BaO₅Ti₂(0 0 1) [Pnma], O-terminated, with Ba beneath
functional: r²SCAN
surface energy: 0.82 J/m2